[Boltzmann equation in r2SCAN+U, with Pt's mass set to 58.7] Pt4V2O9 (space group C2/c), temperature: 300, grain: 20, mass of: Pt, mass: 58.7 (remark: without scattering by spins): mean lattice thermal conductivity at 300 K by the Boltzmann equation in r2SCAN+U, with one element's mass changed = 6.39 W/(m K), lattice thermal conductivity in its best direction at 300 K by the Boltzmann equation in r2SCAN+U, with one element's mass changed = 7.53 W/(m K), lattice thermal conductivity in its worst direction at 300 K by the Boltzmann equation in r2SCAN+U, with one element's mass changed = 5.40 W/(m K), ratio of the best direction's lattice thermal conductivity to the worst's at 300 K by the Boltzmann equation in r2SCAN+U, with one element's mass changed = 1.39, mean lattice thermal conductivity with one isotope of each element at 300 K by the Boltzmann equation in r2SCAN+U, with one element's mass changed = 6.40 W/(m K), lattice thermal conductivity along a at 300 K by the Boltzmann equation in r2SCAN+U, with one element's mass changed = 6.73 W/(m K)